Calculated properties

Task: estimate the r2SCAN result for Ir2InGa2 (P4/mbm).
Answer: electron occupation of the 4s subshell per gallium atom 1.0, occupied Ga 4s band centre relative to E_F -7.75 eV, electron occupation of the 4p subshell per gallium atom 2.1 and occupied Ga 4p band centre relative to E_F -4.77 eV

Q: What does r2SCAN give for the platinum tin silicide Pt5SnSi (P4/mmm)?
A: The electron occupation of the 5d subshell per platinum atom is 9.1, the occupied Pt 5d band centre relative to E_F is -3.64 eV, the electron occupation of the 5s subshell per tin atom is 1.4, the occupied Sn 5s band centre relative to E_F is -8.38 eV, the electron occupation of the 5p subshell per tin atom is 2.5 and the occupied Sn 5p band centre relative to E_F is -5.27 eV.

Q: What does r2SCAN give for intermetallic Hf4PdZn3 (P4/mmm)?
A: The electron occupation of the 5d subshell per hafnium atom is 3.4, the occupied Hf 5d band centre relative to E_F is -2.23 eV, the electron occupation of the 4d subshell per palladium atom is 9.2, the occupied Pd 4d band centre relative to E_F is -4.08 eV, the electron occupation of the 3d subshell per zinc atom is 9.9 and the occupied Zn 3d band centre relative to E_F is -7.53 eV.

Task: estimate the r2SCAN result for intermetallic CoIr3 (P4/mmm).
Answer: electron occupation of the 3d subshell per cobalt atom 7.7, occupied Co 3d band centre relative to E_F -2.73 eV, electron occupation of the 5d subshell per iridium atom 7.9 and occupied Ir 5d band centre relative to E_F -3.88 eV

Q: What does r2SCAN+U give for the potassium strontium molybdenum fluoride KSrMoF6 (P-31c)?
A: The electron occupation of the 3p subshell per potassium atom is 6.0, the occupied K 3p band centre relative to the VBM is -11.84 eV, the electron occupation of the 4d subshell per molybdenum atom is 3.8, the occupied Mo 4d band centre relative to the VBM is -2.36 eV, the electron occupation of the 2p subshell per fluorine atom is 5.7 and the occupied F 2p band centre relative to the VBM is -4.05 eV.

Task: estimate the r2SCAN result for the tantalum cobalt phosphide TaCoP (P2_1/m).
Answer: electron occupation of the 5d subshell per tantalum atom 4.3, occupied Ta 5d band centre relative to E_F -3.78 eV, electron occupation of the 3d subshell per cobalt atom 8.0, occupied Co 3d band centre relative to E_F -2.44 eV, electron occupation of the 3p subshell per phosphorus atom 3.6 and occupied P 3p band centre relative to E_F -6.14 eV

Task: estimate the r2SCAN result for intermetallic HfNb4In (Cmmm).
Answer: electron occupation of the 5d subshell per hafnium atom 2.9, occupied Hf 5d band centre relative to E_F -1.76 eV, electron occupation of the 4d subshell per niobium atom 4.3, occupied Nb 4d band centre relative to E_F -1.72 eV, electron occupation of the 5s subshell per indium atom 1.0 and occupied In 5s band centre relative to E_F -6.35 eV

Q: What does r2SCAN+rVV10 give for the lanthanum gallium tin antimonide La5Ga4SnSb10 (P1)?
A: The electron occupation of the 5p subshell per antimony atom is 3.4 and the occupied Sb 5p band centre relative to E_F is -2.46 eV.

Q: What does r2SCAN give for Ba2RhPtIn4 (Amm2)?
A: The electron occupation of the 5p subshell per barium atom is 5.9, the occupied Ba 5p band centre relative to E_F is -13.78 eV, the electron occupation of the 4d subshell per rhodium atom is 8.6, the occupied Rh 4d band centre relative to E_F is -1.94 eV, the electron occupation of the 5d subshell per platinum atom is 9.2 and the occupied Pt 5d band centre relative to E_F is -3.13 eV.

Q: What does r2SCAN give for intermetallic Ce5Sn3 (P6_3/mcm)?
A: The electron occupation of the 5d subshell per cerium atom is 2.1, the occupied Ce 5d band centre relative to E_F is -1.49 eV, the electron occupation of the 4f subshell per cerium atom is 1.1, the occupied Ce 4f band centre relative to E_F is -0.43 eV, the electron occupation of the 5s subshell per tin atom is 1.3 and the occupied Sn 5s band centre relative to E_F is -6.91 eV.

Q: What does r2SCAN give for intermetallic La6Ag2Au (P-3m1)?
A: The electron occupation of the 5d subshell per lanthanum atom is 2.3, the occupied La 5d band centre relative to E_F is -1.22 eV, the electron occupation of the 4f subshell per lanthanum atom is 0.1, the occupied La 4f band centre relative to E_F is -1.03 eV, the electron occupation of the 4d subshell per silver atom is 9.7 and the occupied Ag 4d band centre relative to E_F is -5.02 eV.

Task: estimate the r2SCAN result for the lanthanum gold germanide La6Au5Ge (Immm).
Answer: electron occupation of the 5d subshell per lanthanum atom 2.2, occupied La 5d band centre relative to E_F -2.43 eV, electron occupation of the 4f subshell per lanthanum atom 0.2, occupied La 4f band centre relative to E_F -1.93 eV, electron occupation of the 5d subshell per gold atom 9.6 and occupied Au 5d band centre relative to E_F -4.87 eV

Q: What does r2SCAN+rVV10 give for KLu(C2O4)2·4H2O (I41/a)?
A: The electron occupation of the 1s subshell per hydrogen atom is 0.4, the occupied H 1s band centre relative to the VBM is -6.05 eV, the electron occupation of the 2p subshell per carbon atom is 1.9, the occupied C 2p band centre relative to the VBM is -6.20 eV, the electron occupation of the 2p subshell per oxygen atom is 4.8 and the occupied O 2p band centre relative to the VBM is -3.00 eV.

Task: estimate the r2SCAN result for the magnesium zinc silicide Mg2ZnSi2 (P-1).
Answer: electron occupation of the 3d subshell per zinc atom 10, occupied Zn 3d band centre relative to E_F -8.13 eV, electron occupation of the 3p subshell per silicon atom 3.9 and occupied Si 3p band centre relative to E_F -3.47 eV

Task: estimate the r2SCAN+U result for the calcium iron iridium oxide Ca2FeIrO6 (C2/m).
Answer: electron occupation of the 3d subshell per iron atom 5.7, occupied Fe 3d band centre relative to E_F -6.43 eV, electron occupation of the 5d subshell per iridium atom 6.3, occupied Ir 5d band centre relative to E_F -4.70 eV, electron occupation of the 2p subshell per oxygen atom 5.1 and occupied O 2p band centre relative to E_F -3.83 eV

Task: estimate the r2SCAN+rVV10 result for NaTl3U2S6 (C2/m).
Answer: electron occupation of the 3p subshell per sulfur atom 4.5 and occupied S 3p band centre relative to E_F -3.22 eV